formula  symmetry  case  observed  method  remark  result
ScPdPt  P6₃/mmc, no. 194  -  -  r²SCAN  -  3d orbital population per Sc atom (occupied states) 1.7; mean energy of the filled scandium 3d states measured from the Fermi level -3.06 eV; 4d orbital population per Pd atom (occupied states) 9.3; mean energy of the filled palladium 4d states measured from the Fermi level -3.50 eV; 5d orbital population per Pt atom (occupied states) 9.0; mean energy of the filled platinum 5d states measured from the Fermi level -3.35 eV
NiIr₂(110) surface  Immm, no. 71  NiIr₂-terminated, with NiIr₂ beneath  -  r²SCAN  -  average surface stress (f_xx + f_yy)/2 (positive in tension) 4.3 N/m
lead hexaselenohypodiphosphate  P2₁/c, no. 14  -  density 6.1 g/cm³ (monoclinic, X-ray)  r2SCAN+rVV10  -  convex hull distance ΔE_hull 0.0 meV per atom; cohesive energy per atom 3.37 eV atom⁻¹; ρ 6.06 g/cm3; formation energy per atom including spin-orbit coupling -0.365 eV atom⁻¹
AuRuF6  C2/m  -  -  r2SCAN+rVV10  -  cell volume per atom 13.4 Å³ per atom
NiAs-type SnCu  -  substitutional gallium impurity at the tin site, 1 out of 16  -  r²SCAN  -  a 4.112 Å; lattice parameter c 5.026 Å; average nearest-neighbor distance at the 6-coordinate dopant site 2.621 Å; relative change in mean atomic volume -1.201 %
Sc2SbS  R-3m  -  -  LDA  without LO-TO splitting  highest Γ-point phonon frequency 324 cm^-1
In4Al2P3Sb3  R3  -  -  r²SCAN  -  ρ 4.768 g/cm3; average distance from each atom to its closest neighbor 2.577 Å; a 7.400 Å; lattice parameter c 21.41 Å; average distance from Sb to its 4 nearest neighbors 2.733 Å
P63/mmc Zr(0001) on Pna21 BiInO3(100)  -  -  -  r2SCAN+rVV10  this method failed a lab check: work of separation  work of separation 4.40 J/m2
MgRhCu  Imma, no. 74  -  -  r²SCAN  -  lightness (L*) 82; a* value 1; yellowness (b*) 2; C*_ab 2
Hg₃S₂Se  C2/c, no. 15  -  -  r²SCAN  -  cell volume per atom 27.0 Å³ per atom
Pt₈Cu₂Al  C2/m, no. 12  -  -  r²SCAN  -  Im ε_inter at ħω = 0.5 eV 117; Im ε_inter at ħω = 0.75 eV 83; Im ε_inter at ħω = 1 eV 64; Im ε_inter at ħω = 1.25 eV 53; Im ε_inter at ħω = 1.5 eV 48; Im ε_inter at ħω = 2 eV 29
Ta₃W  Immm, no. 71  -  -  HSE06  -  D(E) averaged from about 0.2 eV below to about 0.2 eV above E_F 0.737 states/eV per atom; average v_F 5.831 10⁵ m/s
sapphire (alumina)  -  carbon–calcium complex (C_{Al}–Ca_{Al})  -  HSE06  -  ε(+/0) − E_v 1.04 eV; E_c − ε(+/0) 7.07 eV; ε(0/-) − E_v 5.25 eV; E_c − ε(0/-) 2.86 eV; ε(-/2-) − E_v 5.40 eV; E_c − ε(-/2-) 2.71 eV
Cd₂SnSiP₄  I-4, no. 82  -  -  r²SCAN  -  elastic constant C11 108 GPa; elastic constant C12 54.1 GPa; elastic constant C13 58.9 GPa; elastic constant C33 98.4 GPa; elastic constant C44 48.8 GPa; elastic constant C66 46.2 GPa
Ca₆PdAu₅  Cmmm, no. 65  -  -  r²SCAN  -  compression modulus 56 GPa
C2H6OSe  P-1  -  -  r2SCAN+rVV10  -  average Bader volume per C atom 11.4 Å3; average Bader volume per H atom 5.9 Å3; average Bader volume per O atom 17.1 Å3; average Bader volume per Se atom 19.4 Å3